When TcZrSb (#216) is calculated with r2SCAN, the total spin moment is 0.00 μB per formula unit. When BaZrSe3 (Cmc21) is calculated with r2SCAN+rVV10, the total magnetic moment is 0.00 μB per formula unit. We ran r2SCANh on GeSi26C27 (#216) and found that its net moment per formula unit is 0.00 μB. When HoSb2O4Cl (#123) is calculated with BLYP+U (remark: another spin order may be lower), the magnetic moment is 4.0 μB/formula unit. We ran r2SCAN+U on CoMgPbF6 (#163) and found that its net moment is 3.00 μB/formula unit. When UKRbBr6 (#163) is calculated with r2SCAN+U, the total spin moment is 2.00 μB per formula unit. We ran r2SCAN on BaSiF6 (R-3m) and found that its total magnetic moment is 0.00 μB per formula unit. We ran HSE06 on MnCrO2F2 (#65) (remark: another spin order may be lower) and found that its magnetic moment is 7.00 μB per formula unit. We ran r2SCAN on RhYB2 (#62) and found that its M_tot per f.u. is 0.00 μ_B. When Ag2YbEuSb2 (#156) is calculated with r2SCAN, the magnetic moment is 7.01 μB/formula unit. We ran r2SCAN+rVV10 on Au2Ag3Sb (#189) and found that its magnetic moment is 0.00 μB per formula unit. We ran r2SCAN+U on VMn6Si11O30 (#1) (remark: the magnetic order is undecided) and found that its magnetic moment per formula unit is 1.00 μB.